Simulation summary

## Mo3N (space group No. 182), on the lattice of Ti3N
PBEsol results
near-Fermi-level density of states (DOS, window half-width ≈ 0.2 eV): 0.703 states/eV per atom

## manganese aluminum (space group No. 221), +2.4% biaxial strain in the (001) plane
LDA results
near-Fermi-level density of states (DOS, window half-width ≈ 0.2 eV): 0.943 states/eV per atom
average Fermi velocity: 2.975 10⁵ m/s
spin polarisation near the Fermi level: -78.95 %
highest spin magnetic moment among all atomic sites: 1.682 μB
energy difference ΔE with respect to the unstrained lattice: 1.007 meV atom⁻¹
mean in-plane stress (negative in compression): 2.295 GPa
experiment: unstrained MnAl (τ, P4/mmm): ordered moment 1.94 μB (for Mn)

## InCu5Sn2 (space group Pmm2)
LDA results
near-Fermi-level density of states (DOS, window half-width ≈ 0.2 eV): 0.298 states/eV per atom

## VFeSb (space group No. 194)
PBEsol results
near-Fermi-level density of states (DOS, window half-width ≈ 0.2 eV): 1.389 states/eV per atom

## β-nickel sulphide
PBEsol results
near-Fermi-level density of states (DOS, window half-width ≈ 0.2 eV): 0.476 states/eV per atom
polycrystalline shear modulus in the Voigt-Reuss-Hill approximation: 69.25 GPa
VRH Young's modulus: 179.2 GPa
elastic constant C11: 248.4 GPa
elastic constant C12: 83.88 GPa
elastic constant C13: 97.53 GPa

## SrLaGe4 (space group No. 119)
rMS-RPBEl results
near-Fermi-level density of states (DOS, window half-width ≈ 0.2 eV): 0.406 states/eV per atom

## TiCuZnGe (space group Pmmm)
MS-B86bl results
near-Fermi-level density of states (DOS, window half-width ≈ 0.2 eV): 0.348 states/eV per atom
average Fermi velocity: 5.589 10⁵ m/s

## HfTiSe3Te (space group No. 156)
HSE06+D3(BJ) results
near-Fermi-level density of states (DOS, window half-width ≈ 0.2 eV): 0.222 states/eV per atom

## WNb2Ge2Si4 (space group No. 12), +3% uniaxial strain along [001], other dimensions held
r²SCAN results
near-Fermi-level density of states (DOS, window half-width ≈ 0.2 eV): 0.265 states/eV per atom
energy difference ΔE with respect to the unstrained lattice: 16.01 meV atom⁻¹
axial stress under uniaxial loading (tensile positive): 11.12 GPa

## ZrIr3Ge2Si2 (space group No. 6)
PBEsol results
near-Fermi-level density of states (DOS, window half-width ≈ 0.2 eV): 0.504 states/eV per atom

## Ta3V3CN2 (space group No. 156)
r²SCAN results
near-Fermi-level density of states (DOS, window half-width ≈ 0.2 eV): 0.508 states/eV per atom

## PdAu7 (space group Fm-3m)
SG4 results
near-Fermi-level density of states (DOS, window half-width ≈ 0.2 eV): 0.318 states/eV per atom

## CoCuInBi(110) surface (space group No. 26), 9.7 Å film
WC results
remark: doubtful
near-Fermi-level density of states (DOS, window half-width ≈ 0.2 eV): 0.791 states/eV per atom

## MoW2 (space group No. 67)
LDA results
near-Fermi-level density of states (DOS, window half-width ≈ 0.2 eV): 0.545 states/eV per atom

## Fe2Pt5Ni3(110) surface (space group No. 123), 7.6 Å film
r²SCAN results
near-Fermi-level density of states (DOS, window half-width ≈ 0.2 eV): 0.950 states/eV per atom
spin polarisation near the Fermi level: -60.08 %
highest spin magnetic moment among all atomic sites: 3.549 μB

## Ba2Li (space group I4/mcm), on the lattice of Ba2Zn
LDA results
near-Fermi-level density of states (DOS, window half-width ≈ 0.2 eV): 1.426 states/eV per atom